- YCuOSe (P4/nmm, No. 129): r²SCAN volume of the unit cell 131.0 Å³, number of atoms in the cell 8
- BaMg (P4/mmm, No. 123): rMS-RPBEl volume of the unit cell (2 atoms) 85.86 Å³
- MgNbAl₄ (F-43m, No. 216): TM volume of the unit cell 394.9 Å³, number of formula units Z 4
- LaBiFe₂O₆ (R32, No. 155): MACE-MPA-0 (machine-learned potential) volume of the unit cell (hexagonal axes, 30 atoms) 375.0 Å³